Cu3Sn4 intermetallic (space group C2/m), +2.25% shear strain between [100] and [010]; r²SCAN; lowest zone-center optical phonon frequency (negative if imaginary) 67.07 cm-1
Pb2SiGe3 (space group Imm2); r²SCAN; average volume per atom 28.0 Å3/atom
Ca2MgPt3Zn4 intermetallic (space group P-4m2); r²SCAN; B0 88 GPa
Zn4SSe2Te (space group R3m); PBEsol; hole effective mass (harmonic mean over directions) 0.227 m₀; polycrystalline shear modulus in the Voigt-Reuss-Hill approximation 28.26 GPa; E_VRH 73.70 GPa; elastic stiffness constant C11 106.4 GPa; elastic stiffness constant C12 42.47 GPa
Au3Ag2 intermetallic (space group I4/mmm); rMS-RPBEl; theoretical band gap 0.00 eV
Zr6Co4AgAu intermetallic (space group I4/mmm), -0.5% uniaxial strain along [001]; PBEsol; DOS within ~0.4 eV of EF 1.104 states/eV per atom; elastic strain energy 0.091 meV atom⁻¹; axial stress under uniaxial loading (tensile positive) -0.289 GPa
Pb2GeSe2Te (space group P3m1); r²SCAN; average volume per atom 29.3 Å3/atom
Fddd TiSi2(111) on P42/mnm ZnSb2O6(100), fit 2; r²SCAN+rVV10; shortest nearest-neighbor distance across the interface 1.63 Å; dipole-induced potential shift at the interface -1.69 eV
KZnPO4 (space group Pna21); r²SCAN (remark: has imaginary modes); ion-clamped dielectric constant 2.49; n 1.58; refractive index anisotropy (Δn) 0.036; sub-bandgap reflectance 0.050; αel 8.05 Å³ per formula unit; max. polar LO freq. 1179 cm-1
SrEuH2Br2 (space group P4mm); r²SCAN; energy separation to the next valence band of the same spin 0.00 eV
CaLaMn2O6 (space group P21/m); r²SCAN+U; abs(CQ) for La 25.4 MHz; highest La NQR frequency 5.21 MHz
Rh2NbSi (space group P4/mmm); r²SCAN; small-sphere absorption in water over the 400–700 nm range 11 μm²/μm³; small-sphere absorption in water over the 700–1350 nm range 4.5 μm²/μm³
rubidium barium chloride RbBaCl3 (space group R3c); r²SCAN+rVV10; average Bader volume of Rb 28.5 Å^3; average Bader volume of Ba 27.8 Å^3; average Bader volume of Cl 39.1 Å^3
rubidium thallium scandium fluoride RbTl2ScF6 (space group P21/c); r²SCAN; number of 4p electrons per rubidium atom in filled states 5.9; band center ε_4p − E_VBM of occupied Rb states -7.89 eV; number of 6s electrons per thallium atom in filled states 1.9; band center ε_6s − E_VBM of occupied Tl states -1.76 eV; number of 6p electrons per thallium atom in filled states 0.4; band center ε_6p − E_VBM of occupied Tl states -2.44 eV
GaSb (100) [F-43m] covered by Ba3P4 (110) [Fdd2]; r²SCAN+rVV10; work per unit area to separate the interface into two free surfaces 0.910 J m-2; shortest nearest-neighbor distance across the interface 2.26 Å; dipole-induced potential shift at the interface -1.97 eV
tungsten molybdenum sulfide WMoS4 (space group Amm2); r²SCAN+rVV10; average volume per atom 18.4 Å3/atom
Mg3Au8 intermetallic (space group C2/m); r²SCAN; interband imaginary permittivity ε″ at 3 eV 7.8; interband imaginary permittivity ε″ at 5 eV 4.3
PdSbTe4 (space group P2/m); r²SCAN+rVV10 (remark: metallic, and in good metals electrons carry most of the heat); B/G 3.00; vl 3.15 km s⁻¹; transverse speed of sound 1.51 km s⁻¹; vm 1.70 km s⁻¹; Debye temperature θD 167 K; minimum lattice thermal conductivity 0.37 W m⁻¹ K⁻¹
Pmn21 Ag3PS4(110) on Pmc21 AlGaN2(010) [wurtzite (10-10)]; r²SCAN+rVV10 with HSE06 band edges; valence band offset (film relative to the substrate) 1.00 eV; conduction band offset (film relative to the substrate) -1.09 eV
Ti13Bi3 intermetallic (space group Amm2); r²SCAN; minimum Ti–Ti interatomic distance 2.74 Å; minimum Ti–Bi interatomic distance 2.84 Å
calcium neptunium oxide Ca6NpO8 (space group Fm-3m); r²SCAN+U; ΔE_hull 77 meV atom⁻¹; mass density 4.43 g/cm^3
platinum tin molybdenum sulfide PtSnMoS6 (space group P3m1); vdW-DF-C09 (remark: doubtful: it includes the strain energy of another functional's geometry); enthalpy of formation -0.69 eV atom⁻¹
copper indium gallium sulfide Cu2InGaS4 (space group I-4), -1.5% uniaxial strain along [110]; HSE06; theoretical band gap 1.72 eV
NaO2 (sodium hyperoxide) (space group Cmce); r²SCAN; mass density 2.39 g/cm^3; atomisation energy per atom 3.11 eV atom⁻¹ [experiment: NaO2 (Fm-3m): density 2.2 g/cm³]
Mg4Zn3Ga4 intermetallic (space group P2/m); r²SCAN; average volume per atom 17.8 Å3/atom
calcium thallium nitride Ca3TlN (space group Pm-3m); r²SCAN; small-sphere absorption in water over the 400–700 nm range 20 μm²/μm³; small-sphere absorption in water over the 700–1350 nm range 19 μm²/μm³
sodium aluminum telluride NaAlTe2 (space group P-3m1); LDA; enthalpy of formation -0.63 eV atom⁻¹
CaTiSiO5 (100) [P21/c] covered by TiSe (10-10) [P63/mmc]; r²SCAN+rVV10; shortest nearest-neighbor distance across the interface 1.94 Å; dipole-induced potential shift at the interface 0.15 eV
hafnium cobalt palladium arsenide Hf3Co2Pd2As4 (space group Pm); r²SCAN; magnetic polarization J 0.095 T; spin polarisation at the Fermi level -65 %
Ga2Mo3O12 (gallium(III) molybdate) (space group Ia-3d); r²SCAN+U; shear modulus of elasticity 32 GPa; Young modulus 83 GPa
lithium nickel oxide Li2NiO2, thin (0001)-oriented layer, about 10 Å thick, with Na for the outermost Li; PBEsol+DMFT; long-time d-shell moment in the paramagnet (maximum over sites) 1.861 Bohr magnetons; largest instantaneous d-electron local moment 1.897 Bohr magnetons
AlB2N2P (space group I-4m2), (100) face, 7.4 Å film; LDA; surface electron affinity χ 4.64 eV